69.9In2O3–23SnO2–7.1Ga2O3 glass (mol%) was studied in r2SCAN+rVV10 (remark: a learned potential made the glass; this method failed its lab check; its conductivities tend to be low), where its Allen-Feldman thermal conductivity at 600 K equals 0.903 W/m·K.
Al0.57Hf0.43O1.59N0.084 glass was studied in r2SCAN+rVV10 (remark: a learned potential made the glass), where its Cahill-Pohl minimum thermal conductivity at room temperature equals 1.1 W/m·K, its high-T Cahill-Watson-Pohl minimum thermal conductivity equals 1.3 W/m·K, its longitudinal acoustic (LA) sound velocity vLA equals 5.78 km s⁻¹ and its shear sound velocity equals 3.13 km s⁻¹.
A substitutional nitrogen impurity at the selenium site in Sr2GaAlSe5 (space group Cmc21, no. 36) (4a position with (x, y, z) = (0, 0.31, 0.29)) was studied in r2SCAN+rVV10 with HSE06 band edges, where its zero-phonon line (ZPL) for electron capture at q = 0 equals 1.37 eV, its dFC (electron capture, initial charge state 0) equals 0.69 eV, its mean phonon energy of the q → q − 1 electron-capture transition with q = 0 equals 43 meV, its classical barrier for nonradiative electron capture in the 0 charge state equals 0.17 eV, its luminescence peak if a centre of charge 0 captures an electron radiatively equals 0.68 eV and its photoluminescence linewidth at room temperature for recombination of a conduction-band electron with the defect in charge state 0 equals 0.49 eV.
AgMgBi (space group C2/m, no. 12) was studied in AM05, where its DOS within ~0.2 eV of EF equals 0.136 states/eV per atom.
BAs (110) [F-43m]/BaTiO3 (110) [P4mm] was studied in r2SCAN+rVV10, where its interface separation energy equals 1.47 J m⁻², its minimum atom–atom distance between film and substrate equals 1.42 Å and its dipole potential step across the interface equals 1.41 eV.
MnAlPa2O8 (space group C2/m, no. 12) was studied in r2SCAN shifted to the HSE06 gap, where its static refractive index n(0) equals 2.11, its high-frequency dielectric constant equals 4.46, its refractive index n (λ = 589 nm) equals 2.17, its long-wavelength birefringence equals 0.166, its Δn at 589 nm equals 0.185 and its Abbe's number equals 25.
Tl2PbFeBr6 (space group P-1) was studied in DFT-HSE06, where its theoretical band-gap energy equals 3.44 eV.
Within BEEF-vdW, α-CuN3 is found to have a volume of 19.0 Å3/atom.
Within DFT-r2SCAN, AcHg2 (space group P6/mmm) is found to have a magnetic moment per atom of 0.00 μB/atom.
TiTaB2 (space group Amm2, no. 38) was studied in DFT-r2SCAN, where its Ti 3d contribution to N(EF) in states per eV per Ti atom equals 0.72, its Ta 5d contribution to N(EF) in states per eV per Ta atom equals 0.54 and its B 2p contribution to N(EF) in states per eV per B atom equals 0.071.
A substitutional arsenic impurity at the boron site in CuBS2 (space group I-42d, no. 122) (sublattice concentration 1/10) was studied in DFT-r2SCAN, where its ΔE_sub equals 2.92 eV.
Within Boltzmann equation in PET-MAD, on a structure that the potential relaxed and DFT didn't, CuAl2SbTe2 (space group I-4m2, no. 119) (temperature: 300) is found to have an average lattice thermal conductivity at room temperature from the Boltzmann transport equation with a machine-learned potential of 15.00 W/m·K, a lattice thermal conductivity along the most conductive direction at room temperature from the Boltzmann transport equation with a machine-learned potential of 16.90 W/m·K, a min. principal κL (300 K, BTE, MLIP) of 11.21 W/m·K, a lattice thermal conductivity anisotropy ratio κ_max/κ_min at room temperature (BTE, machine-learned potential) of 1.51, a mean lattice contribution to the thermal conductivity at room temperature with all elements monoisotopic (Boltzmann equation, machine-learnt potential) of 15.45 W/m·K and a mean relative phonon linewidth at room temperature (BTE, machine-learning potential) of 0.95 %.
SrCo2Al9 (space group I41/amd, no. 141) was studied in DFT-r2SCAN, where its dNN(Co–Al) equals 2.52 Å, its Al–Al nearest-neighbor distance equals 2.61 Å and its dNN(Sr–Al) equals 3.31 Å.
Within r2SCAN+rVV10 with HSE06 band edges, a substitutional fluorine impurity at the selenium site in Mg4Se3S (space group Pmn21, no. 31) (Wyckoff 4b, (x, y, z) = (0.25, 0.33, 0.12)) is found to have an unpaired electron count at charge +1 of 0.00, an unpaired electron count at charge 0 of 1 and an unpaired electron count at charge -1 of 0.00.
Within AMSET without the carriers' screening of phonons (r2SCAN's bands fitted to HSE06's, with spin-orbit coupling), AgAlTe2 (space group I-42d, no. 122) is found to have a Seebeck coefficient calculated with AMSET at 600 K and an electron concentration of 10¹⁹ cm⁻³ of -170 μV/K, an intrinsic electron–polar-phonon scattering rate at 600 K of 34.4 per ps, a polar optical phonon (POP) fraction of intrinsic electron scattering at 600 K of 91 % and an n-type electrical conductivity from AMSET at a carrier density of 10¹⁹ cm⁻³ and T = 600 K of 237 S/cm.
Cs2Sb4O7 (space group P-1, no. 2) was studied in DFT-r2SCAN, where its formation energy per atom equals -1.55 eV per atom.
Sc2AgSn3 (space group C2/c, no. 15) was studied in DFT-r2SCAN, where its D(EF) with spin-orbit interaction equals 0.53 per eV per atom.
ScCu4Si2 (space group P42/mnm, no. 136) was studied in DFT-r2SCAN, where its intraband plasma frequency Ωp equals 3.9 eV, its vF,rms equals 0.46 ×10⁶ m/s, its logarithmic average phonon frequency ω_log equals 19 meV, its coupling-weighted RMS phonon energy equals 25 meV, its λ⟨ω²⟩ equals 210 meV² and its phonon energy at 50% of the integrated e-ph coupling strength λ equals 20 meV.
GaAl3N4 (space group Pmn21, no. 31) was studied in DFT-r2SCAN, where its formation energy per atom equals -1.39 eV per atom.
The Mössbauer hyperfine parameters of 99Ru in ScRuSi (space group Pnma, no. 62) was studied in DFT-r2SCAN, where its Ru IS vs. Ru metal equals -0.17 mm/s, its quadrupole coupling eQV_zz at the Ru site equals 0.31 mm/s, its ruthenium electric field gradient (Vzz) equals 4.04 ×10²¹ V/m² and its quadrupole asymmetry parameter for ruthenium equals 0.31.
The neutral silicon vacancy in Y2SiSe (space group P4/mmm, no. 123) (32 atoms/cell) was studied in MS-B86bl, where its DOS within ~0.4 eV of EF equals 0.300 states/eV per atom.
Within r2SCAN+rVV10, GdI3·9H2O (space group Pmmn, no. 59) is found to have an energy above the ground-state hull of 0.0 meV/atom, an E_coh of 3.65 eV per atom, a D_calc of 2.97 g/cc and a DFT+SOC formation energy of -1.184 eV per atom.
Pd3Ag4Bi (space group I4/mmm, no. 139) was studied in DFT-r2SCAN, where its theoretical band-gap energy (incl. SOC) equals 0.00 eV.
Within r2SCAN+rVV10, As11Ge11Se62Te16 glass (remark: a learned potential made the glass) is found to have a static dielectric constant of 13.4.
Within DFT-HSE06, Mg4Co (space group I4/m, no. 87) is found to have a volume of 18.4 Å3/atom.
C15H8ClNO2 (space group P-1, no. 2) was studied in DFT-HSE06, where its theoretical Eg (direct) equals 3.28 eV and its theoretical band-gap energy (incl. SOC) equals 3.25 eV.
Within DFT-r2SCAN, MgAg2Al (space group Fm-3m, no. 225) (remark: metallic, and in good metals electrons carry most of the heat) is found to have a bulk-to-shear modulus ratio of 2.37, a longitudinal sound velocity of 4.67 km s⁻¹, a transverse speed of sound of 2.43 km s⁻¹, a Debye velocity of 2.72 km s⁻¹, a θ_Debye of 316 K and a κph,min of 0.81 W/m·K.
P-type conduction in Sr4CaF10 (space group I4/m, no. 87) was studied in r2SCAN + SOC, where its maximum power factor per unit relaxation time (PF/τ) at room temperature equals 18 ×10¹⁰ W/(m K² s), its maximum power factor per unit relaxation time (PF/τ) at 600 K equals 24 ×10¹⁰ W/(m K² s) and its maximum power factor per unit relaxation time (PF/τ) at 900 K equals 25 ×10¹⁰ W/(m K² s).
Within DFT-r2SCAN, Ca3MgAu4 (space group P4/mmm, no. 123) is found to have a R(450 nm) of 57 %, a R(550 nm) of 62 %, a R(633 nm) of 64 % and a R(650 nm) of 64 %.
Within DFT-r2SCAN, LiBa2Ge3 (space group Fddd, no. 70) is found to have a Bader volume averaged over Li sites of 4.2 Å3, a Bader volume averaged over Ba sites of 30.1 Å3 and a Bader volume averaged over Ge sites of 34.7 Å3.
Hf2Pd3Au4 (space group C2/m, no. 12) was studied in DFT-r2SCAN, where its absorptive part of the interband relative permittivity at 3 eV equals 18 and its absorptive part of the interband relative permittivity at 5 eV equals 9.6.
Within DFT-r2SCAN, InGa5Al (space group P4/mmm) is found to have a bulk modulus B0 of 53 GPa.